According to DFT (r2SCAN), HfVF6 in R-3 has a calculated E_g of 2.6 eV. At the hybrid DFT (HSE06) level, KNaB2Te2O10 in C2 shows a calculated E_g of 3.4 eV.